Computed values

crystal; space group; method; result; experiment
D022 NbGa3; -; DFT-PBEsol; "density 8.128 g/cm³; mean distance to the nearest neighbour 2.668 Å; lattice constant a 3.772 Å; lattice constant c 8.673 Å; mean distance from the Ga site to its 12 nearest neighbours 2.805 Å"; a = 3.78, c = 8.71 Å (D022)
CaMgC6P; P3m1; DFT-r2SCAN; "density 2.38 g/cm³; energy above competing phases 60 meV/atom; cohesive energy 6.17 eV/atom; states at Fermi level 0.17 per eV per atom"; -
CuMgAlCl6; P1; r2SCAN+rVV10; "density 2.72 g/cm³; energy above competing phases 40 meV/atom; cohesive energy 3.62 eV/atom"; -
Sr4CaPtTl2; Fmmm; DFT-r2SCAN; "density 5.89 g/cm³; energy above competing phases 32 meV/atom; cohesive energy 2.94 eV/atom; states at Fermi level 0.53 per eV per atom"; -
InTiAsO6; P312; DFT-r2SCAN; "density 5.68 g/cm³; cohesive energy 5.14 eV/atom"; -
CsI (caesium iodide); Fm-3m; DFT-r2SCAN; "density 3.65 g/cm³; cohesive energy 2.74 eV/atom"; CsI (Pm-3m): density 4.51 g/cm³ (298 K, unactivated), cohesive energy 534 kJ/mol (heats of formation)
LiPt2Zn; P4/mmm; DFT-r2SCAN; "density 14.43 g/cm³; cohesive energy 4.21 eV/atom; states at Fermi level 0.267 per eV per atom"; -
BaAuTeF; P42/ncm; r2SCAN+rVV10; "density 7.72 g/cm³; energy above competing phases 15 meV/atom; cohesive energy 4.49 eV/atom"; -